crystal; space group; theory; result
LuInI4; P2/c; r2SCAN; unit cell volume (Z = 2) 543.5 Å³
monoclinic H8 Na2 Pt1; C2/m; r2SCAN; "unit cell volume 219.6 Å³; number of formula units Z 2"